a-IZO (In:Zn = 75:25) was studied in r2SCAN+rVV10 (remark: a learned potential made the glass), where its mass density equals 6.61 g/cc.